Formula, Symmetry, Case, Method, Remark, Result
monoclinic ZnInGaSe2S2, "C2, No. 5", -, r2SCAN, -, "electron effective mass for density of states calculations 0.20 m₀; effective density of states in the conduction band at 300 K 2.3e+18 cm^-3; energy difference between the first and second conduction bands 1.38 eV; hole effective mass 0.86 m₀; m*_DOS,h 1.2 m₀; effective density of states at the valence band edge at 300 K 3.2e+19 cm^-3"
tetragonal Ni2FeGe, "P4/mmm, No. 123", -, r2SCAN, -, highest spin moment in any atom-centred sphere 2.84 μ_B
rhombohedral CdMg4S2Se3, "R3m, No. 160", -, PBEsol, -, enthalpy of formation -1.14 eV atom⁻¹
monoclinic SrTaO2N, "Cc, No. 9", absolute temperature 300 K, r2SCAN, -, third-order force as a percentage of the second-order force for classical thermal displacements 14; Γ_4ph as a percentage of Γ_total for heat-carrying phonons 12; percentage contribution of tunneling to thermal conductivity 11
NbIr(110) [P4/mmm]/actinium(100) [Fm-3m], -, -, r²SCAN+rVV10, -, work per unit area to separate the interface into two free surfaces 2.87 J/m²; shortest distance across the interface 2.83 angstrom; contact potential difference (CPD) 2.04 eV
rhombohedral Sb8Te9, "R-3m, No. 166", -, HSE06 + spin-orbit coupling, -, undoped thermopower at 300 K with ∇T along a 42 μV/K; undoped thermopower at 600 K with ∇T along a 1 μV/K; undoped thermopower at 900 K with ∇T along a -17 μV/K
tetragonal PdCu2Zn4, "I4/mmm, No. 139", -, r2SCAN, -, real part ε1 of the complex permittivity for 633 nm light -19; imaginary part of the dielectric constant at a wavelength of 633 nm 6.0
triclinic RbNa5Be8O11, "P-1, No. 2", -, r2SCAN, -, ΔE_hull 0.0 meV/atom; cohesive energy Ec 5.14 eV atom⁻¹; mass density 2.77 g/cm^3
spinel Lu2CdSe4, -, -, r²SCAN+rVV10, -, "single-axis rms displacement u_rms (Lu, 0 K) 0.036 angstrom; single-axis rms displacement u_rms (Cd, 0 K) 0.043 angstrom; single-axis rms displacement u_rms (Se, 0 K) 0.043 angstrom"
orthorhombic HfSe2Cl12, "Fdd2, No. 43", -, r²SCAN+rVV10 shifted to the HSE06 gap, -, n(0) 2.08; high-frequency dielectric constant 4.31; index of refraction at 589 nm 2.17; Δn(λ → ∞) 0.037; Δn(589 nm) 0.039; Vd 15
Si0.52B0.48O1.76 glass, -, -, r²SCAN+rVV10, a learned potential made the glass, ρ 2.037 g/cm^3; Young modulus 37.415 GPa; average cation coordination number 3.509; mean nearest-neighbour bond distance 1.517 angstrom; energy of formation -2.760 eV atom⁻¹
In4Te3, Pnnm, -, "derived from AMSET without the carriers' screening of phonons (r²SCAN's bands fitted to HSE06's, with spin-orbit coupling), and from the phonons' Boltzmann equation (r²SCAN+rVV10)", -, maximum n-type thermoelectric figure of merit at 300 K using the computed κL 0.192
monoclinic LaGeO3Cl, "C2/m, No. 12", -, r2SCAN, -, average Bader charge of La 2.18 e; average Bader charge of Ge 2.51 e; average Bader charge of O -1.30 e; average Bader charge of Cl -0.78 e
VSb2 on GaSb(001), -, -, r²SCAN with HSE06 band edges, this method failed its lab check, φBn 0.46 eV; φBp 0.08 eV
YPtAs, P-6m2, -, vdW-DF2, without LO-TO splitting, highest-frequency Γ mode without LO–TO splitting 182 1/cm
Zr6NbN7, R-3, -, isotropic Eliashberg theory in r²SCAN, -, "superconducting critical temperature Tc (isotropic Migdal–Eliashberg, r2SCAN) 16.3 K"